Calculated properties

* a-La0.45Si0.39Al0.16O1.695: DFT-r2SCAN (remark: a learned potential made the glass) formation energy -3.351 eV per atom
* a-Si0.16As0.28Se0.56: r²SCAN+D3 (remark: a learned potential made the glass) formation energy -0.194 eV per atom